First-principles data

Compound, Symmetry, Method, Result, observed
ZrSe₂S, No. 11, r2SCAN+rVV10 and r2SCAN, strongest infrared line 238 cm-1; strongest infrared line's intensity 504 km/mol; total infrared intensity 972 km/mol; highest polar longitudinal frequency 356 cm-1, -
cadmium thioaluminate, No. 111, HSE, calculated smallest direct gap 3.607 eV, "CdAl2S4 (tetragonal, I-4): band gap 4.2 eV (approximate)"